Simulation summary

Tm2MoO6 (C2/c, monoclinic) by r2SCAN -> mean electron effective mass 9.70 m_e
In5P2Sb3 (Immm, orthorhombic), [100], [001] shear strain component = +1.12% by optB88-vdW -> density of states within about 0.2 eV of the Fermi level 0.562 states/eV per atom
Ca2YIn3 (P4/mmm, tetragonal) by r2SCAN -> reflectance (450 nm) 63 %, reflectance (550 nm) 63 %, reflectance (633 nm) 58 %, reflectance (650 nm) 58 %
Be2Ge2As3P (C2, monoclinic) by HSE06+SOC -> undoped Seebeck coefficient (best conducting, 600 K) 127 μV/K, undoped Seebeck coefficient (best conducting, 900 K) 81 μV/K, undoped Seebeck coefficient (third, 900 K) 114 μV/K
Al3P2As (Cmc21, orthorhombic), Cd_{Al} (site 2 of 3), 1/36 substitution by PET-MAD-S 1.6 (machine-learned potential) -> substitution energy 1.59 eV
AcOBr(001) [P4/nmm] contacted by TmTl(100) [Pm-3m] by r2SCAN+rVV10 with HSE06 band edges (remark: this method failed a lab check: a barrier's change between two metals on one substrate; 4f levels left out) -> electron barrier 0.62 eV, hole barrier 4.57 eV
Sc0.5Ca0.5S (Fm-3m, cubic), disordered solid solution by r2SCAN -> volume 20.1 Å³/atom
Hf6PdSn (P3) by PBEsol+DMFT -> largest lasting moment of a d shell in the paramagnet 0.028 μB, largest instantaneous moment of a d shell 0.872 μB, mass enhancement of the quasiparticles 1.002
cristobalite-like GeSe2 (I-42d), electrons by PBEsol on HSE06 bands+SOC -> drift mobility at 300 K 34 cm²/(V s), weighted mobility at 300 K 37 cm²/(V s), diffusion coefficient at 300 K 0.88 cm²/s, momentum relaxation time at 300 K 13 fs, acoustic branches share of resistance to nearest 5 percent 5, conductivity mass at 300 K 0.69 m_e
CdZnTe2 (P-4m2), Te on Zn's site by r2SCAN+rVV10 with HSE06 band edges (remark: further charges may be stable) -> emission width at 300 K (hole capture at charge -2) 0.30 eV
Al2BiSb (I-42d, tetragonal), O_{Bi} by HSE06 -> transition level above valence band (+1/-1) 0.53 eV, transition level below conduction band (+1/-1) 0.73 eV
SrBi2Te4 (R-3m, rhombohedral) by r2SCAN+rVV10 and r2SCAN -> electron Frohlich coupling 0.586, electron polaron binding 8.6 meV, electron polaron mass 0.19 m_e, hole Frohlich coupling 0.876, hole polaron binding 13 meV, hole polaron mass 0.45 m_e
Mg2CrSO8 (Amm2, orthorhombic) by r2SCAN (remark: doubtful) -> hole mass (harmonic mean over directions) 1.921 m_e
K2SeBr2Cl4 (I4/mmm, tetragonal) by r2SCAN+rVV10 -> distance to the next valence band 0.59 eV
BaAgAl2 (R-3m, rhombohedral) by PBEsol -> lowest optical phonon at the zone centre (negative if imaginary) 69.33 cm⁻¹, resistivity from phonons at 300 K (in the basal plane) 28.32 μΩ cm, resistivity from phonons at 300 K (along c) 79.79 μΩ cm, electron-phonon coupling constant λ 0.650, electrons' mean free path at 300 K 5.030 nm
La2InGa2 (Cmmm, orthorhombic) by r2SCAN -> states at the Fermi level per eV per atom of its element (La 5d) 0.67, states at the Fermi level per eV per atom of its element (La 4f) 0.070, states at the Fermi level per eV per atom of its element (In 5s) 0.013, states at the Fermi level per eV per atom of its element (In 5p) 0.44, states at the Fermi level per eV per atom of its element (Ga 4s) 0.022, states at the Fermi level per eV per atom of its element (Ga 4p) 0.26
SnCl2 (C2/m, monoclinic) by r2SCAN+rVV10 -> lowest optical phonon at the zone centre (negative if imaginary) -33.88 cm⁻¹
MgHf4N5 (I4/m, tetragonal), -0.75% [001] uniaxial strain by r2SCAN -> lattice constant a 7.101 Å, lattice constant c 4.436 Å, density 12.00 g/cm³, mean distance to the nearest neighbour 2.219 Å, shortest distance from Mg to its first shell of neighbours 2.218 Å, longest distance from Mg to its first shell of neighbours 2.225 Å
AgSn4(PO4)6 (P-1, triclinic) by r2SCAN (remark: may be too low, without LO-TO splitting) -> highest phonon frequency 1221 cm-1
Sc4Pt3Zn (R-3m, rhombohedral), (10-11)-oriented surface, terminated by a half layer of Zn over Sc by r2SCAN -> surface energy 1.37 J/m2
MgIn (P4/mmm), spin-orbit: if heavy by phonons alone in r2SCAN, at 300 K -> phonon-limited resistivity at 300 K in r2SCAN, with any correction for spin-orbit coupling 5.39 μΩ cm, mean free path of electrons at 300 K in r2SCAN, with any correction for spin-orbit coupling 15.9 nm
In3AlP4 (P-43m, cubic), Mg_{Al} by DD-RSH-CAM -> transition level above valence band (0/-1) 0.08 eV, transition level below conduction band (0/-1) 2.00 eV
MgCd2S3 (P3m1), +2.4% biaxial strain in the (0001) plane by WC -> mean electron effective mass 0.15 m_e
AgCuTl2S4 (I-42m, tetragonal), biaxial ε∥ = +1.2%, (001) plane by r2SCAN+D3(BJ) -> theoretical band gap 0.00 eV
FeIr5 (Amm2, orthorhombic) by r2SCAN+SOC -> magnetic anisotropy constant 4.58 MJ/m³, magnetic anisotropy energy 2.4 meV per magnetic atom, magnetic anisotropy field 27 T, magnetic hardness parameter 5.60, bound on the energy product 36 kJ/m³, spin magnetisation 0.43 T
Ag2CdSiTe3S (Cm, monoclinic), CB electrons by r2SCAN+SOC (remark: The undoped crystal's own electrons and holes change the coefficient by 10 μV/K or more up to 10¹⁸ per cm³ at 900 K, and the second set's often at heavier doping and lower temperature too. Those values hang on the gap, and on giving electrons and holes the same relaxation time. r2SCAN usually makes a gap too narrow. HSE06 gives these bands a gap of 1.13 eV) -> Seebeck coefficient at 600 K (doping 1e+18 per cm³) -352 μV/K, Seebeck coefficient at 600 K (doping 1e+19 per cm³) -180 μV/K, Seebeck coefficient at 600 K (doping 1e+20 per cm³) -95 μV/K
Ta3NbW2Cu2 (Pmm2, orthorhombic) by MS-B86bl (remark: doubtful: it includes the strain energy of another functional's geometry) -> formation energy 0.04 eV/atom
hexagonal WC, isolated Au solute atom by r2SCAN (remark: it replaces W; with a chemical potential of -0.35 eV for the replaced atom) -> heat of solution from its element 5.27 eV
cubic perovskite SrFeO3, biaxial ε∥ = +2%, (001) plane by rSCAN -> density of states within about 0.2 eV of the Fermi level 0.154 states/eV per atom, spin polarisation near the Fermi level 29.27 %, largest spin moment on one atom 3.402 μB; vs experiment: unstrained SrFeO3 (cubic perovskite, Pm-3m): ordered moment 2.7 μB (for Fe, 77 K, stoichiometric, helical order)
CaO2(001) [I4/mmm]/CdS(110) [F-43m] interface by r2SCAN+rVV10 -> work of separation 0.38 J/m², shortest distance across 2.42 Å, interface dipole -0.49 eV
PbSe2 (Pa-3) by r2SCAN+SOC (remark: The undoped crystal's own electrons and holes change the coefficient by 10 μV/K or more up to 10¹⁸ per cm³ at 300 K, up to 10¹⁹ at 600 K and up to 10¹⁹ at 900 K, and the second set's often at heavier doping and lower temperature too. Those values hang on the gap, and on giving electrons and holes the same relaxation time. r2SCAN usually makes a gap too narrow. HSE06 gives these bands a gap of 0.32 eV) -> undoped carriers of each sign (300 K) 1.3e+17 per cm³, undoped carriers of each sign (600 K) 3e+18 per cm³, undoped carriers of each sign (900 K) 1.7e+19 per cm³
MoRu7 (P-6m2, hexagonal), neutral V_{Ru}, Wyckoff 3j, x = 0.5, y = 0.5, z = 0, ruthenium-rich growth by r2SCAN -> unrelaxed formation energy 2.88 eV, change of net moment 0.0 μB